Calculated properties

r2SCAN+rVV10 run on non-crystalline silicon phosphorus boron yttrium oxide (Si0.65P0.17B0.13Y0.05O1.995) (remark: a learned potential made the glass) finished: density = 2.400 g/cc, modulus of elasticity = 58.179 GPa, mean number of nearest neighbours around a cation = 3.946, average bond distance = 1.618 Å, ΔE_form = -2.820 eV atom⁻¹
DFT-PBEsol run on cubic NbSnTi2 [Fm-3m] finished: resistivity ρ at 300 K = 32.1 μΩ-cm